Calculated properties

We ran HSE06 + spin-orbit coupling on hole-type charge carriers in hafnium titanate in I-4m2, No. 119 and found that its S (900 K, doping 1e+18 cm⁻³) is 830 μV K⁻¹, its S (900 K, doping 1e+19 cm⁻³) is 632 μV K⁻¹, its S (900 K, doping 1e+20 cm⁻³) is 434 μV K⁻¹ and its S (900 K, doping 1e+21 cm⁻³) is 243 μV K⁻¹.

When holes in MgTi2O5 in C2/c is calculated with r2SCAN + spin-orbit coupling, the S (900 K, doping 1e+18 cm⁻³) is 838 μV K⁻¹, the S (900 K, doping 1e+19 cm⁻³) is 640 μV K⁻¹, the S (900 K, doping 1e+20 cm⁻³) is 442 μV K⁻¹ and the S (900 K, doping 1e+21 cm⁻³) is 245 μV K⁻¹.

We ran r2SCAN + spin-orbit coupling on hole-type charge carriers in terbium(III) phosphate in I41/amd, No. 141 and found that its S (900 K, doping 1e+18 cm⁻³) is 874 μV K⁻¹, its S (900 K, doping 1e+19 cm⁻³) is 675 μV K⁻¹, its S (900 K, doping 1e+20 cm⁻³) is 478 μV K⁻¹ and its S (900 K, doping 1e+21 cm⁻³) is 283 μV K⁻¹.

When hole-type charge carriers in Li2Se3Sn in Cc, No. 9 is calculated with HSE06 + spin-orbit coupling, the S (900 K, doping 1e+18 cm⁻³) is 678 μV K⁻¹, the S (900 K, doping 1e+19 cm⁻³) is 480 μV K⁻¹, the S (900 K, doping 1e+20 cm⁻³) is 288 μV K⁻¹ and the S (900 K, doping 1e+21 cm⁻³) is 122 μV K⁻¹.